When Ru at an interstitial site (Ruᵢ) in amorphous Zr₃₃.₃₃O₆₆.₆₇ is calculated with HSE06 (remark: this method failed its lab check; a learned potential made the glass), the standard deviation over sites of the transition level above valence band (+4/+3) is 0.15 eV, the standard deviation over sites of the transition level above valence band (+3/+2) is 0.17 eV, the standard deviation over sites of the transition level above valence band (+2/+1) is 0.33 eV, the standard deviation over sites of the transition level above valence band (+1/0) is 0.34 eV and the standard deviation over sites of the transition level above valence band (+2/0) is 0.23 eV.
We ran HSE06 on Hf on Si's site in amorphous Si4O5N2 (remark: this method failed its lab check in oxides; a learned potential made the glass; HSE06 spreads holes too much in silica; the carrier often lies away from the defect) and found that its standard deviation over sites of the transition level above valence band (+1/0) is 0.25 eV.
We ran HSE06 on Te on In's site in amorphous InGaZnO4 (remark: this method failed its lab check; a learned potential made the glass) and found that its standard deviation over sites of the transition level above valence band (+3/+2) is 0.42 eV, its standard deviation over sites of the transition level above valence band (+2/+1) is 0.30 eV and its standard deviation over sites of the transition level above valence band (+3/+1) is 0.34 eV.
When a substitutional Ti impurity at the Hf site (Ti_Hf) in amorphous Hf₃₃.₃₃O₆₆.₆₇ is calculated with HSE06 (remark: this method failed its lab check; a learned potential made the glass), the standard deviation over sites of the transition level above valence band (0/-1) is 0.18 eV and the standard deviation over sites of the transition level above valence band (-1/-2) is 0.17 eV.
When a substitutional Pd impurity at the Si site (Pd_Si) in amorphous Si₃₃.₃₃O₆₆.₆₇ is calculated with HSE06 (remark: this method failed its lab check; a learned potential made the glass; HSE06 spreads holes too much in silica), the standard deviation over sites of the transition level above valence band (+1/0) is 0.38 eV, the standard deviation over sites of the transition level above valence band (0/-1) is 0.21 eV and the standard deviation over sites of the transition level above valence band (-1/-2) is 0.17 eV.
When P on Al's site in amorphous Al3O3N is calculated with HSE06 (remark: this method failed its lab check in oxides; a learned potential made the glass; often metastable), the standard deviation over sites of the transition level above valence band (0/-1) is 0.89 eV.
When a substitutional Hf impurity at the Al site (Hf_Al) in amorphous Al₄₀O₆₀ is calculated with HSE06 (remark: this method failed its lab check; a learned potential made the glass), the standard deviation over sites of the transition level above valence band (+1/0) is 0.30 eV, the standard deviation over sites of the transition level above valence band (0/-1) is 0.55 eV and the standard deviation over sites of the transition level above valence band (+1/-1) is 0.34 eV.
We ran HSE06 on a substitutional Si impurity at the O site (Si_O) in amorphous Al₂₅Hf₁₂.₅O₆₂.₅ (remark: this method failed its lab check; a learned potential made the glass) and found that its standard deviation over sites of the transition level above valence band (+2/+1) is 0.25 eV, its standard deviation over sites of the transition level above valence band (+1/0) is 0.28 eV, its standard deviation over sites of the transition level above valence band (0/-1) is 0.24 eV, its standard deviation over sites of the transition level above valence band (-1/-2) is 0.49 eV, its standard deviation over sites of the transition level above valence band (+2/0) is 0.23 eV and its standard deviation over sites of the transition level above valence band (0/-2) is 0.27 eV.
We ran HSE06 on a substitutional Hf impurity at the Al site (Hf_Al) in amorphous Al₅₀N₅₀ (remark: this method failed its lab check in oxides; a learned potential made the glass; the carrier often lies away from the defect) and found that its standard deviation over sites of the transition level above valence band (+1/-1) is 0.14 eV.
We ran HSE06 on K at an interstitial site (Kᵢ) in amorphous La₄₀O₆₀ (remark: this method failed its lab check; a learned potential made the glass; the carrier often lies away from the defect) and found that its standard deviation over sites of the transition level above valence band (+1/0) is 0.14 eV.
When a substitutional In impurity at the Sr site (In_Sr) in amorphous Sr₂₀Ti₂₀O₆₀ is calculated with HSE06 (remark: this method failed its lab check; a learned potential made the glass), the standard deviation over sites of the transition level above valence band (+1/0) is 0.31 eV, the standard deviation over sites of the transition level above valence band (0/-1) is 0.42 eV and the standard deviation over sites of the transition level above valence band (+1/-1) is 0.36 eV.
When a substitutional N impurity at the O site (N_O) in amorphous Ti₃₃.₃₃O₆₆.₆₇ is calculated with HSE06 (remark: this method failed its lab check; a learned potential made the glass), the standard deviation over sites of the transition level above valence band (+1/0) is 0.31 eV, the standard deviation over sites of the transition level above valence band (0/-1) is 0.16 eV and the standard deviation over sites of the transition level above valence band (+1/-1) is 0.20 eV.